Calculated properties

Within MACE-MPA-0 (machine-learned potential), CaMg2N2O8 [#147] is found to have a GH of 22.71 GPa, a Young's modulus E in the Hill approximation of 61.60 GPa, a C11 of 105.2 GPa, a C12 of 50.33 GPa, a C13 of 51.48 GPa and a C33 of 129.2 GPa.